First-principles data

crystal & symmetry & system & theory & remark & result \\
\hline
Fm-3m Cu(111) on Fd-3m Si(110), fit 4 & - & - & r2SCAN+rVV10 & - & shortest interfacial contact distance 2.26 Å; interface dipole Δ -0.192 eV \\
Sr5PtIn2 & Pbam, no. 55 & - & DFT (r2SCAN) & - & formation enthalpy -0.53 eV/atom \\
C8H12ClNO2 & Cc, no. 9 & - & r2SCAN+rVV10 & - & E_above_hull 142 meV/atom; cohesive energy E_c 4.58 eV/atom; ρ 1.39 g/cm^3 \\
a-Sn0.63Ga0.27W0.1O1.96 & - & - & r2SCAN+rVV10 & a learned potential made the glass & harmonic specific heat at 100 K 0.159 J/(g K); harmonic specific heat at 150 K 0.239 J/(g K); harmonic specific heat at 200 K 0.301 J/(g K); harmonic specific heat at 250 K 0.349 J/(g K); harmonic specific heat at 300 K 0.384 J/(g K); harmonic specific heat at 400 K 0.430 J/(g K) \\
open-framework silicon (Si24) & Cmcm, no. 63 & interstitial Si, at the chemical potential limit most favorable to the defect & r2SCAN with HSE06 band edges & - & defect formation energy E^f for a mid-gap Fermi level 2.75 eV \\
YPd3 (100)/Ru (10-10) & - & - & r2SCAN+rVV10 & - & interface separation energy 3.82 J/m2; shortest interfacial contact distance 2.45 Å; Φ(YPd3) − Φ(Ru) -0.0363 eV \\
Ho2O2(SO4) & C2/c & at 300 K & DFT (r2SCAN) & - & intragranular κ_lat along the a axis (grain size 100 nm) 2.0 W m-1 K-1; lattice thermal conductivity along the b axis within a single 100 nm grain 4.2 W m-1 K-1; lattice thermal conductivity κ_L of an individual 100 nm crystallite along the c axis 3.8 W m-1 K-1 \\
MnNiCuGa & F-43m, no. 216 & - & DFT (r2SCAN) & - & average QTAIM charge of Mn 0.66 e; average QTAIM charge of Ni -0.51 e; average QTAIM charge of Cu -0.29 e; average QTAIM charge of Ga 0.14 e \\
Ni2TiSn & P63/mmc & - & DFT (r2SCAN) & - & imaginary part of the interband dielectric function at 0.5 eV 21; imaginary part of the interband dielectric function at 0.75 eV 28; imaginary part of the interband dielectric function at 1 eV 36; imaginary part of the interband dielectric function at 1.25 eV 17; imaginary part of the interband dielectric function at 1.5 eV 17; imaginary part of the interband dielectric function at 2 eV 28 \\
KCuZrTeS2 & Cmcm & - & r2SCAN+rVV10 & - & average QTAIM charge of K 0.82 e; average QTAIM charge of Cu 0.28 e; average QTAIM charge of Zr 2.05 e; average QTAIM charge of Te -0.83 e; average QTAIM charge of S -1.16 e \\
M-europium orthotantalate & - & - & hybrid DFT (HSE06) & - & high-frequency relative permittivity 4.23; optical refractive index 2.06; refractive index anisotropy (Δn) 0.100; normal-incidence reflectivity from ε_∞ 0.120; electronic dipole polarizability 9.45 Å³ per formula unit \\
ilmenite-type MnNiO3 & R-3, no. 148 & - & HSE06+BSE & - & binding energy of the lowest zero-momentum exciton 0.962 eV; first bright exciton energy E_X 2.519 eV \\
La2AuGaTe5 & Cmc21 & - & r2SCAN+rVV10 & - & average QTAIM charge of La 1.72 e; average QTAIM charge of Au -0.47 e; average QTAIM charge of Ga 0.69 e; average QTAIM charge of Te -0.73 e \\
Sr2LaNi4Ga2 & C2/m, no. 12 & - & DFT (r2SCAN) & - & La 5d orbital occupancy per atom 2.2; E_F-referenced center of mass of the occupied La 5d partial DOS -2.37 eV; La 4f orbital occupancy per atom 0.2; E_F-referenced center of mass of the occupied La 4f partial DOS -1.69 eV; Ni 3d orbital occupancy per atom 8.9; E_F-referenced center of mass of the occupied Ni 3d partial DOS -1.73 eV \\
GeSiC2 & P-6m2, no. 187 & [11-20] axis strained uniaxially by -1% & HSE06+D3(BJ) & - & atomic volume 13.9 A^3/atom \\
CsRbPtH4 & I-4m2, no. 119 & - & B1WC & - & calculated band gap E_g 3.63 eV \\